YZnSn [#194] was studied in PBEsol with spin–orbit coupling, where its temperature coefficient of resistivity at 300 K equals 0.36 % per K, its volume resistivity at 77 K equals 3.9 μΩ cm, its electrical resistivity ρ at 300 K of a 8 nm wire oriented along the most favourable of the three axes equals 53 μΩ cm, its current-weighted carrier mean free path ℓ (300 K) equals 19 nm, its Drude lifetime τ_D at T = 300 K equals 32 fs and its electronic thermal conductivity from the Wiedemann–Franz law at 300 K equals 32 W/m·K.
CrB-type ThRu was studied in r2SCAN, where its temperature coefficient of resistivity at 300 K equals 0.34 % per K, its volume resistivity at 77 K equals 6.0 μΩ cm, its electrical resistivity ρ at 300 K of a 8 nm wire oriented along the most favourable of the three axes equals 34 μΩ cm, its current-weighted carrier mean free path ℓ (300 K) equals 5.7 nm, its Drude lifetime τ_D at T = 300 K equals 9.3 fs and its electronic thermal conductivity from the Wiedemann–Franz law at 300 K equals 25 W/m·K.
Within r2SCAN, LiO2 (lithium superoxide) [#71] is found to have a temperature coefficient of resistivity at 300 K of 0.37 % per K, a volume resistivity at 77 K of 8.2 μΩ cm, an electrical resistivity ρ at 300 K of a 8 nm wire oriented along the most favourable of the three axes of 62 μΩ cm, a current-weighted carrier mean free path ℓ (300 K) of 3.5 nm, a Drude lifetime τ_D at T = 300 K of 6.8 fs and an electronic thermal conductivity from the Wiedemann–Franz law at 300 K of 12 W/m·K.
ZrNbP [#62] was studied in r2SCAN, where its temperature coefficient of resistivity at 300 K equals 0.39 % per K, its volume resistivity at 77 K equals 3.8 μΩ cm, its electrical resistivity ρ at 300 K of a 8 nm wire oriented along the most favourable of the three axes equals 55 μΩ cm, its current-weighted carrier mean free path ℓ (300 K) equals 6.0 nm, its Drude lifetime τ_D at T = 300 K equals 13 fs and its electronic thermal conductivity from the Wiedemann–Franz law at 300 K equals 20 W/m·K.
Within r2SCAN, Y2RhSi3 [#194] is found to have a temperature coefficient of resistivity at 300 K of 0.38 % per K, a volume resistivity at 77 K of 4.4 μΩ cm, an electrical resistivity ρ at 300 K of a 8 nm wire oriented along the most favourable of the three axes of 65 μΩ cm, a current-weighted carrier mean free path ℓ (300 K) of 11 nm, a Drude lifetime τ_D at T = 300 K of 17 fs and an electronic thermal conductivity from the Wiedemann–Franz law at 300 K of 21 W/m·K.
Within PBEsol with spin–orbit coupling, B2 HfRu [Pm-3m] is found to have a temperature coefficient of resistivity at 300 K of 0.37 % per K, a volume resistivity at 77 K of 0.79 μΩ cm, an electrical resistivity ρ at 300 K of a 8 nm wire oriented along the most favourable of the three axes of 36 μΩ cm, a current-weighted carrier mean free path ℓ (300 K) of 45 nm, a Drude lifetime τ_D at T = 300 K of 46 fs and an electronic thermal conductivity from the Wiedemann–Franz law at 300 K of 130 W/m·K.
MgAlSi [#62] was studied in r2SCAN, where its temperature coefficient of resistivity at 300 K equals 0.39 % per K, its volume resistivity at 77 K equals 1.4 μΩ cm, its electrical resistivity ρ at 300 K of a 8 nm wire oriented along the most favourable of the three axes equals 18 μΩ cm, its current-weighted carrier mean free path ℓ (300 K) equals 13 nm, its Drude lifetime τ_D at T = 300 K equals 12 fs and its electronic thermal conductivity from the Wiedemann–Franz law at 300 K equals 60 W/m·K.